Computed values

GaZnPt2Ca (space group I-4m2, no. 119) | r2SCAN | energy above hull: 49 meV/atom | cohesive energy: 4.39 eV/atom | states at Fermi level: 0.36 per eV per atom | unenhanced Sommerfeld coefficient: 4.25 mJ/(mol K²) | density: 10.03 g/cm³ | formation energy with spin-orbit coupling: -0.809 eV/atom
CrNaCs2As2 (space group Ibam, no. 72) | r2SCAN+rVV10 | energy above hull: 0.0 meV/atom | cohesive energy: 2.63 eV/atom | states at Fermi level: 0.27 per eV per atom | unenhanced Sommerfeld coefficient: 3.78 mJ/(mol K²) | density: 4.46 g/cm³